According to PET-OMAD-S (machine-learned potential), rock-salt rubidium bromide (RbBr) in Fm-3m, no. 225 has a mean coefficient of linear thermal expansion at room temperature of 43.31 10⁻⁶/K, a Grüneisen constant γ at room temperature of 1.663, a molar heat capacity at constant pressure and 300 K of 52.62 J/(mol K) and an entropy at 298.15 K of 108.78 J/(mol K). Experimentally, RbBr (Fm-3m) has a linear thermal expansion coefficient of 38 10⁻⁶/K (NaCl type), a Grüneisen parameter of 1.47 (300 K), a heat capacity of 52.84 J/(mol K) (298 K) and a standard entropy of 108.3 J/(mol K) (298.2 K, heat capacity integration).

At the PET-OMAD-S (machine-learned potential) level, matlockite-type BaFCl in P4/nmm, no. 129 (at 1.5 GPa) shows an entropy at 298.15 K of 104.97 J/(mol K).

At the DFT-PBEsol level, rhombohedral aluminium fluoride (AlF3) shows a lowest zone-center optical phonon frequency (negative if imaginary) of 97.31 1/cm, a mean coefficient of linear thermal expansion at room temperature of 20.32 10⁻⁶/K, a linear thermal expansivity normal to the c-axis at room temperature of 29.31 10⁻⁶/K, a CTE ∥ c at room temperature of 2.342 10⁻⁶/K, a Grüneisen constant γ at room temperature of 0.709 and a molar heat capacity at constant pressure and 300 K of 75.88 J/(mol K). Experimentally, it has a heat capacity of 75.1 J/(mol K) (298 K).

At the DFT-PBEsol level, HfCu₂In in Fm-3m, no. 225 shows a lowest zone-center optical phonon frequency (negative if imaginary) of 141.3 1/cm, a mean coefficient of linear thermal expansion at room temperature of 12.05 10⁻⁶/K, a Grüneisen constant γ at room temperature of 1.951, a molar heat capacity at constant pressure and 300 K of 99.20 J/(mol K) and an entropy at 298.15 K of 155.52 J/(mol K).

At the PET-OMAD-S (machine-learned potential) level, rock-salt calcium selenide (CaSe) shows a mean coefficient of linear thermal expansion at room temperature of 15.11 10⁻⁶/K, a Grüneisen constant γ at room temperature of 1.402, a molar heat capacity at constant pressure and 300 K of 48.54 J/(mol K) and an entropy at 298.15 K of 70.66 J/(mol K). Experiment gives it a heat capacity of 11.5 cal/(mol K) (298.15 K) and a standard entropy of 67 J/(mol K) (B1, 298.15 K).

According to DFT-PBEsol, YHf₂B₆ in R-3m, no. 166 has a mean coefficient of linear thermal expansion at room temperature of 5.133 10⁻⁶/K, a Grüneisen constant γ at room temperature of 1.340, a molar heat capacity at constant pressure and 300 K of 150.39 J/(mol K) and an entropy at 298.15 K of 126.54 J/(mol K).

At the a learned potential, harmonic, on a structure that the potential relaxed and DFT didn't level, Ba₂PbTiO₆ in P1, no. 1 shows a MLIP ratio of the top to the bottom of the first phonon gap (1 if gapless) of 1.09, a zero-point energy from a machine-learned potential of 53.4 meV atom⁻¹ and a S_vib (298 K, MLIP) of 247 J/(mol K).

According to PET-OMAD, quasi-harmonic to first order, at constant pressure (on a structure that the potential relaxed and DFT didn't), IrBi₂ in P2₁/c, no. 14 has a constant-pressure heat capacity at room temperature from a machine-learning potential of 74.1 J/(mol K).